ZnAl2Te4 (No. 111) / r2SCAN and r2SCAN+rVV10 / refractive index for light polarized perpendicular to the c axis 2.721 / refractive index for polarisation parallel to the c-axis 2.731